| compound | space group | case | method | remark | result | experimental value |
|---|---|---|---|---|---|---|
| ordered SnS1.5Te0.5 | Pm | - | rVV10 | - | lowest optical phonon at the zone centre (negative if imaginary) 57.65 cm⁻¹ | - |
| Cu2F8GaSr | P-1 | - | DFT-r2SCAN | - | formation energy -2.6 eV/atom | - |
| O8P2RbW | P21/c | - | DFT-HSE06 | - | electronic permittivity 2.67; refractive index 1.63; birefringence 0.042; reflectance below the gap 0.058; electronic polarisability 15.3 Å³ per formula unit | - |
| C5H9GdN2O8 | C2221 | - | r2SCAN+rVV10 | - | electron mass (along a) 12 m_e; electron mass (along c) 17 m_e | - |
| HfTa2TiO8 | P2/m | - | DFT-r2SCAN | - | mean distance from the Ta site to its 6 nearest neighbours 2.029 Å | - |
| KRuF6 | R-3m | - | DFT-r2SCAN | - | energy above hull 0.0 meV/atom; cohesive energy 3.93 eV/atom; density 3.54 g/cm³ | - |
| BaF6Mn | R-3 | - | r2SCAN+U | - | field gradient Vzz (Ba) 7.17 ×10²¹ V/m²; field gradient's asymmetry (Ba) 0.00; quadrupole coupling size (Ba) 40.9 MHz; highest NQR line (Ba) 20.5 MHz; field gradient Vzz (Mn) -0.33 ×10²¹ V/m²; field gradient's asymmetry (Mn) 0.00 | - |
| La2PtO4 | Cmce | - | r2SCAN shifted to the HSE06 gap | - | calculated onset above band gap 0.70 eV; onset of direct absorption at 10 per μm 2.68 eV; direct absorption at 589 nm 0.014 per μm; efficiency of an ideal solar cell 0.5 μm thick by direct absorption 7.3 % | - |
| Co5SbY12 | Immm | - | DFT-r2SCAN | - | states at Fermi level with spin-orbit coupling 0.54 per eV per atom | - |
| CdSb (cadmium monoantimonide) | Pbca | - | BEEF-vdW | - | elastic constant C33 58.1 GPa; elastic constant C44 12.4 GPa; elastic constant C66 17.4 GPa | - |
| Se4UZr | C2/m | - | r2SCAN+rVV10 | - | plasma frequency 1.31 eV; rms Fermi velocity 2.27 ×10⁵ m/s; resistivity times mean free path 73.6 ×10⁻¹⁶ Ω m²; lowest plasma frequency 0.22 eV; highest plasma frequency 1.76 eV; resistivity times mean free path along best axis 45.3 ×10⁻¹⁶ Ω m² | - |
| C36 TaZn2 | P63/mmc | - | DFT-r2SCAN | - | volume 15 Å³/atom | - |
| Tutton salt K2Zn(SeO4)2·6H2O | - | - | DFT-r2SCAN | - | electrons per atom (filled shells, K 3p) 6.0; band centre from the valence band top (filled shells, K 3p) -10.90 eV; electrons per atom (filled shells, Zn 3d) 10; band centre from the valence band top (filled shells, Zn 3d) -3.19 eV; electrons per atom (filled shells, H 1s) 0.4; band centre from the valence band top (filled shells, H 1s) -6.63 eV | - |
| BaGa2Mg2N4 | Cm | at 300 kelvin | DFT-r2SCAN | - | frequency below which heat is carried (50%) 59 cm-1; frequency below which heat is carried (90%) 228 cm-1 | - |
| AgZn2AlSe4 | I-42m | Mg on Al's site | r2SCAN with HSE06 band edges | - | unpaired electrons (charge 0) 1; unpaired electrons (charge -1) 0.00 | - |
| α-iron tetraphosphide | - | - | MS2 | - | formation energy -0.4 eV/atom | - |
| Ag2Al7SrY2 | C2/m | neutral Sr interstitial (Sr_i), pure-element reservoirs, 36-atom supercell | DFT-HSE06 | doubtful: it includes the strain energy of another functional's geometry | formation energy 4.5 eV | - |
| Sb14B19N19Te14S7 | P3 | - | DFT-HSE06 | - | calculated band gap 1.1 eV | - |
| InPY2 | R-3m | - | r2SCAN+rVV10 | - | field gradient Vzz (P) 0.50 ×10²¹ V/m²; field gradient's asymmetry (P) 0.00 | - |
| In7AlP8 | F-43m | interstitial P | DFT-HSE06 | - | transition level above valence band (+3/+2) 0.19 eV; transition level below conduction band (+3/+2) 1.50 eV; transition level above valence band (+2/+1) 0.26 eV; transition level below conduction band (+2/+1) 1.44 eV; transition level above valence band (+1/0) 0.36 eV; transition level below conduction band (+1/0) 1.33 eV | - |
| CuAu-type NiPt | - | - | DFT-PBEsol | - | net magnetic moment 0.5 μB/atom | NiPt (disordered, Fm-3m): saturation moment per atom = 0.25 μB (disordered, vibrating sample magnetometer) |
| CFeY2 | Immm | - | r2SCAN+rVV10 | - | log moment slope with log volume 0.36; hydrostatic bulk modulus 65.4 GPa | - |
| Ir5Rh | Amm2 | (110) surface, 3.5 Å film | DFT-r2SCAN | - | density of states within about 0.2 eV of the Fermi level 1.357 states/eV per atom | - |
| ordered TiGe0.5Si1.5 | Pmmn | - | DFT-r2SCAN | - | volume 15 Å³/atom | - |
| CrCu2S4 | P-42m | (001) surface plane, outermost layer 2 S, subsurface Cu2Cr, from the bulk band edges | r2SCAN+rVV10 | - | surface electron affinity 5.2 eV | - |
| Au2AgZn | P4/mmm | - | DFT-PBEsol | - | formation energy -0.2 eV/atom | - |
| K3Ta(O2)4 (potassium tetraperoxotantalate(V)) | I-42m | - | DFT-r2SCAN | - | largest longitudinal e 0.38 C/m²; largest longitudinal d 12.1 pC/N; size of hydrostatic d 0.0 pC/N; largest longitudinal g 136 mV m/N; largest thickness coupling k2 2.8 %; largest clamped film e31f 0.84 C/m² | - |
| Ir6La4O19 | I23 | - | DFT-r2SCAN | - | electrons per atom (filled shells, O 2p) 4.8; band centre from the valence band top (filled shells, O 2p) -4.24 eV | - |
| CdO4Rb2Sn | I-4 | - | DFT-r2SCAN | - | electron density of states mass 0.37 m_e; effective density of conduction states at 300 K 5.8e+18 per cm³; distance to the next conduction band 3.98 eV; hole mass 3.0 m_e; hole density of states mass 2.9 m_e; effective density of valence states at 300 K 1.3e+20 per cm³ | - |
| monoclinic zinc diarsenide | - | at 600 kelvin | DFT-r2SCAN | - | frequency below which heat is carried in 100 nm grains (50%) 48 cm-1; frequency below which heat is carried in 100 nm grains (90%) 109 cm-1 | - |
| MnO5Ti2 | C2/c | - | r2SCAN+U | - | bulk over shear modulus 2.29; longitudinal sound speed 7.98 km/s; transverse sound speed 4.20 km/s; mean sound speed 4.69 km/s; Debye temperature 627 K; minimum lattice thermal conductivity 1.8 W/(m K) | - |
| CaRu2GeAs | I4mm | - | HISS | - | lowest optical phonon at the zone centre (negative if imaginary) 155.4 cm⁻¹ | - |